Calculated properties

rhombohedral CdBaS₂O₈ [R3̄, rhombohedral] by MACE-MPA-0 (machine-learned potential) -> volume of the unit cell (hexagonal axes) 513.3 Å³, number of formula units Z 3, volume per atom 14.26 Å³
Zr3Sn2Se8 [C2/m] by r2SCAN+rVV10 -> conventional cell volume 717.3 Å³, number of formula units Z 2
Sc4GaGeN2 [P-6m2] by r2SCAN meta-GGA -> unit-cell volume (Z = 1) 124.2 Å³
TaTiNb5Pd [Immm] by r2SCAN meta-GGA -> cell volume (Z = 2) 277.1 Å³, volume per atom 17.32 Å³
A15 molybdenum by r2SCAN meta-GGA -> unit cell volume 127.1 Å³, number of atoms in the cell 8
Tm3Pd3Ga8 [Immm] by r2SCAN meta-GGA -> volume of the unit cell 492.2 Å³, number of atoms in the cell 28
Tl2AgNpS4 [P2/m] by r2SCAN meta-GGA -> volume of the unit cell (8 atoms) 196.7 Å³
Ge2C [Imm2] by TM -> volume of the unit cell (Z = 4) 176.8 Å³
orthorhombic MgCd₂S₃ (magnesium cadmium sulfide) [Cmc2₁, orthorhombic] by r2SCAN+D3(BJ) -> volume of the conventional unit cell 577.5 Å³, number of formula units Z 4
Fe2Ni3Si [R-3m] by r2SCAN meta-GGA -> conventional cell volume (hexagonal axes) 206.6 Å³, number of formula units Z 3, volume per atom 11.48 Å³
LiCo3GeO8 [R-3m] by r2SCAN meta-GGA -> cell volume (hexagonal axes) 395.5 Å³, number of atoms in the cell 39, volume per atom 10.14 Å³
Mo4Co3Ni3 [P3m1] by MACE-MPA-0 (machine-learned potential) -> unit cell volume 130.0 Å³, number of atoms in the cell 10